Computed values

Within r2SCAN+rVV10, In₂NpI₄Br₂ (C2/m) is found to have an energy above hull of 126 meV/atom, a cohesive energy of 3.08 eV/atom, a density of 5.27 g/cm³ and a formation energy with spin-orbit coupling of -0.875 eV/atom. Within r²SCAN, RbNaCN2 (P2/c) is found to have an energy above hull of 49 meV/atom, a cohesive energy of 4.33 eV/atom and a density of 2.85 g/cm³. Within r²SCAN, cobalt tin sulfide (Co₄SnS₈) (F-43m) is found to have an energy above hull of 48 meV/atom, a cohesive energy of 3.99 eV/atom, a density of 4.39 g/cm³ and a formation energy with spin-orbit coupling of -0.463 eV/atom. thallium cobalt neptunium oxide (Tl₂CoNp₃O₁₂) (P-1) was studied in r2SCAN+U, where its energy above hull equals 108 meV/atom and its density equals 7.16 g/cm³.